Calculated properties

* AlCu2InO4 [P-3m1, no. 164]: PBEsol cell volume V (8 atoms) 93.45 Å³
* ferrous telluride (FeTe) [Amm2, no. 38]: r2SCAN volume of the unit cell (Z = 4) 172.6 Å³
* NH4MoO3(IO3) [Pna21]: r2SCAN+U unit cell volume (Z = 4) 589.7 Å³, volume per atom 11.34 Å³
* SeTeTi [P-6m2, no. 187]: PBE+D3(BJ) conventional cell volume 139.7 Å³, number of atoms in the cell 6